compound  symmetry  theory  remark  ΔE_mix vs. C2/m As2Te3 and C2/m As2S3 [meV per atom]
ordered As2Te0.5S2.5  Cm  r²SCAN+D4  doubtful: it includes the strain energy of another functional's geometry  11.72